{"compound": "orthorhombic TmCd3", "space_group": "No. 63", "method": "r2SCAN", "unit cell volume (16 atoms) [Å³]": 362.2}
{"compound": "double perovskite Ba2ScNbO6", "space_group": "Fm-3m", "method": "LDA", "unit cell volume [Å³]": 542.1, "number of atoms in the cell": 40, "volume per atom [Å³]": 13.55}
{"compound": "tetragonal LaMnZn2", "space_group": "No. 123", "method": "PBEsol", "unit cell volume (Z = 1) [Å³]": 73.49}
{"compound": "tetragonal SrHfCoAs2", "space_group": "No. 119", "method": "r2SCAN+rVV10", "unit cell volume (10 atoms) [Å³]": 213.1}
{"compound": "SrCa2NAs", "space_group": "P4/mmm", "method": "mBEEF", "unit cell volume [Å³]": 117.4, "number of atoms in the cell": 5, "volume per atom [Å³]": 23.48}
{"compound": "cubic CdZn3Te4", "space_group": "No. 215", "method": "MACE-MPA-0+D3(BJ) (machine-learned potential)", "unit cell volume [Å³]": 241.4, "number of formula units Z": 1, "volume per atom [Å³]": 30.17}
{"compound": "orthorhombic Fe5AgPt3Ni", "space_group": "No. 25", "method": "EAM (force field)", "unit cell volume [Å³]": 127.5, "number of formula units Z": 1, "volume per atom [Å³]": 12.75}
{"compound": "Zn4TeS3", "space_group": "P-43m", "method": "PBEsol", "unit cell volume (8 atoms) [Å³]": 170.1}
{"compound": "rhombohedral lead fluorosilicate", "space_group": "No. 166", "method": "r2SCAN", "unit cell volume (hexagonal axes) [Å³]": 289.2, "number of formula units Z": 3}
{"compound": "monoclinic Cs2SiSe2S", "space_group": "No. 12", "method": "r2SCAN+rVV10", "unit cell volume (24 atoms) [Å³]": 845.3}
{"compound": "tetragonal Hf4CoP", "space_group": "No. 97", "method": "r2SCAN", "unit cell volume (12 atoms) [Å³]": 213.4}
{"compound": "orthorhombic cobalt ditelluride", "space_group": "No. 58", "method": "r2SCAN", "unit cell volume (Z = 2) [Å³]": 134.2}
{"compound": "rhombohedral CdInSn2O6", "space_group": "No. 146", "method": "r2SCAN", "unit cell volume (hexagonal axes) [Å³]": 395.7, "number of atoms in the cell": 30, "volume per atom [Å³]": 13.19}
{"compound": "rhombohedral GaAl4N2As3", "space_group": "No. 160", "method": "LDA", "unit cell volume (hexagonal axes, 30 atoms) [Å³]": 511.7, "volume per atom [Å³]": 17.06}
{"compound": "rhombohedral CuAl4Si", "space_group": "No. 166", "method": "PBEsol", "unit cell volume (hexagonal axes, Z = 3) [Å³]": 301.6, "volume per atom [Å³]": 16.76}
{"compound": "monoclinic Li5Be2Cd3P5", "space_group": "No. 5", "method": "r2SCAN", "unit cell volume (Z = 2) [Å³]": 486.9}
{"compound": "scrutinyite (lead dioxide)", "method": "PBEsol", "unit cell volume [Å³]": 164.6, "number of atoms in the cell": 12}
{"compound": "cubic NaCdPbSb", "space_group": "No. 216", "method": "LAK", "unit cell volume (Z = 4) [Å³]": 493.4, "volume per atom [Å³]": 30.84}
{"compound": "trigonal Pb3Se2Te", "space_group": "No. 164", "method": "PBEsol", "unit cell volume [Å³]": 180.0, "number of atoms in the cell": 6, "volume per atom [Å³]": 30.00}
{"compound": "orthorhombic TiSCl", "space_group": "No. 59", "method": "r2SCAN+rVV10", "unit cell volume (6 atoms) [Å³]": 119.2, "volume per atom [Å³]": 19.86}
{"compound": "orthorhombic Mg2AgBr5", "space_group": "No. 63", "method": "r2SCAN", "unit cell volume (32 atoms) [Å³]": 883.1}
{"compound": "monoclinic K2MnVBr6", "space_group": "No. 14", "method": "r2SCAN+U", "unit cell volume (20 atoms) [Å³]": 576.0}
{"compound": "Ba2ZnBr3Cl3", "space_group": "P3", "method": "r2SCAN+rVV10", "unit cell volume (Z = 1) [Å³]": 243.8, "volume per atom [Å³]": 27.09}
{"compound": "monoclinic Hg4In5Te", "space_group": "No. 12", "method": "r2SCAN", "unit cell volume (Z = 2) [Å³]": 555.8}
{"compound": "Zr4N5Te", "space_group": "P-3m1", "method": "r2SCAN", "unit cell volume (10 atoms) [Å³]": 148.9}
{"compound": "rhombohedral Sr4ZnRe2O12", "space_group": "No. 166", "method": "r2SCAN", "unit cell volume (hexagonal axes, 57 atoms) [Å³]": 714.8}
{"compound": "In3AlGaN2Sb3", "space_group": "Cm", "method": "SevenNet-l3i5 (machine-learned potential)", "remark": "doubtful: it relaxed to a cell whose proportions differ from the given one's by over 8%", "unit cell volume [Å³]": 494.7, "number of atoms in the cell": 20}
{"compound": "SrBCBr", "space_group": "Cmce", "method": "r2SCAN", "unit cell volume [Å³]": 598.7, "number of formula units Z": 8, "volume per atom [Å³]": 18.71}
{"compound": "monoclinic Tm2CrO6", "space_group": "No. 15", "method": "r2SCAN", "unit cell volume (36 atoms) [Å³]": 420.8}
{"compound": "rhombohedral SrPtCuZn", "space_group": "No. 160", "method": "r2SCAN", "unit cell volume (hexagonal axes, 12 atoms) [Å³]": 257.2, "volume per atom [Å³]": 21.44}
{"compound": "C13H14Cl2N2Zn", "space_group": "P21/m", "method": "r2SCAN+rVV10", "unit cell volume (Z = 2) [Å³]": 660.5, "volume per atom [Å³]": 10.32}
{"compound": "monoclinic Ag2In2GeSe6", "space_group": "No. 9", "method": "r2SCAN+D3", "unit cell volume [Å³]": 1148, "number of atoms in the cell": 44, "volume per atom [Å³]": 26.09}